Computed values

BiThO3(IO3) (space group P21/c); HSE06 hybrid DFT; calculated minimum direct band gap: 4.18 eV; bandgap calculated with spin–orbit coupling (SOC): 3.33 eV
tin rhenium oxide (SnRe2O9) (space group C2/c); HSE06 hybrid DFT; calculated minimum direct band gap: 4.39 eV
Ba3Mo2O5I2 (space group I4/mmm); HSE06 hybrid DFT; calculated minimum direct band gap: 2.34 eV
strontium manganese iron nitride (Sr4MnFeN4) (space group Cm); r2SCAN meta-GGA; calculated minimum direct band gap: 0.92 eV
LiAuI4 (space group P21/c); HSE06 hybrid DFT; calculated minimum direct band gap: 1.22 eV
RbSb2O3Br (space group Fmm2); r²SCAN+rVV10; calculated minimum direct band gap: 3.93 eV
potassium barium scandium hydride (KBaScH6) (space group P-6); r²SCAN+rVV10; calculated minimum direct band gap: 3.36 eV
strontium lead oxide (Sr2PbO3) (space group Immm); HSE06 hybrid DFT; calculated minimum direct band gap: 3.11 eV